DFT results

crystal	symmetry	method	remark	result
Sc5Ir4Ga	Cmmm	r²SCAN	-	cell volume (20 atoms) 338.4 Å³
Zn3MoO6	Pban	r²SCAN	-	cell volume 484.8 Å³; number of formula units Z 4
tetragonal calcium platinum copper germanide (CaPtCuGe2)	I-4m2	GGA-PBEsol	-	unit-cell volume 178.5 Å³; number of formula units Z 2; volume per atom 17.85 Å³
monoclinic ordered AlP0.625Sb0.375	Pm	MACE-MPA-0+D3(BJ) (machine-learned potential)	-	unit cell volume (16 atoms) 368.6 Å³
WIrP	Pnma	r²SCAN	-	cell volume (12 atoms) 166.9 Å³
monoclinic S3Sb2	C2/m	SevenNet-0+D3(BJ) (machine-learned potential)	-	unit cell volume 461.7 Å³; number of atoms in the cell 20; volume per atom 23.09 Å³
ScPb2NbO6	Pmm2	MACE-MPA-0 (machine-learned potential)	-	unit cell volume 144.9 Å³; number of formula units Z 1; volume per atom 14.49 Å³
cubic Ru3Ga intermetallic	Pm-3m	r²SCAN	-	cell volume V (Z = 1) 55.13 Å³
rhombohedral MnO24P6Ti3V2	R3	r2SCAN+U	-	unit cell volume (hexagonal axes) 1327 Å³; number of formula units Z 3
cubic calcium lutetium oxide (CaLu2O4)	Fd-3m	r²SCAN	-	volume of the unit cell (Z = 8) 837.8 Å³
tetragonal calcium manganese phosphide (CaMn2P2)	I4/mmm	r²SCAN	-	unit cell volume 182.9 Å³; number of formula units Z 2
ZrRh3B	Pm-3m	r²SCAN	-	unit cell volume 69.50 Å³; number of atoms in the cell 5
orthorhombic CuNi2In intermetallic	Cmcm	GGA-PBEsol	-	volume of the conventional unit cell (16 atoms) 204.4 Å³; volume per atom 12.77 Å³
monoclinic LaScNi2Ga2 intermetallic	C2/m	GGA-PBEsol	-	cell volume V 213.5 Å³; number of formula units Z 2
orthorhombic Zr4IrCu intermetallic	Cmmm	rMS-RPBEl	-	unit cell volume (Z = 2) 231.6 Å³; volume per atom 19.30 Å³
rhombohedral barium lanthanum indium sulfide (Ba3LaInS6)	R-3c	r2SCAN+rVV10	-	volume of the unit cell (hexagonal axes) 1806 Å³; number of atoms in the cell 66; volume per atom 27.36 Å³
tetragonal HfAu2Mg intermetallic	P4/mmm	r²SCAN	-	conventional cell volume (Z = 1) 73.77 Å³
cubic TaMo2 intermetallic	Fd-3m	AM05	-	unit cell volume (24 atoms) 397.2 Å³
tetragonal CoFePt2 intermetallic	P4/mmm	GGA-PBEsol	not the ground state	volume of the unit cell 52.12 Å³; number of formula units Z 1
SiF4	I-43m	r2SCAN+D3(BJ)	doubtful: two programs disagree under rVV10	unit-cell volume 148.3 Å³; number of atoms in the cell 10; volume per atom 14.83 Å³
cubic iridium germanide (IrGe2)	Fm-3m	LAK	-	unit cell volume 212.3 Å³; number of atoms in the cell 12
trigonal chromium tungsten molybdenum nitride (Cr2WMoN4)	P3m1	GGA-PBEsol	doubtful	unit-cell volume (16 atoms) 143.5 Å³
tetragonal magnesium zinc molybdenum nitride (MgZn2MoN4)	I-42m	r²SCAN	-	cell volume V 196.8 Å³; number of atoms in the cell 16; volume per atom 12.30 Å³
Ta4AlGa3B4	Cm	MACE-MPA-0 (machine-learned potential)	-	unit cell volume 303.6 Å³; number of formula units Z 2